triclinic C₁₂H₁₅NO₄S [P-1, No. 2] / r²SCAN+rVV10 / mean Bader effective charge QB of C 0.17 e / mean Bader effective charge QB of H 0.09 e / mean Bader effective charge QB of O -1.29 e / mean Bader effective charge QB of N -1.46 e / mean Bader effective charge QB of S 3.17 e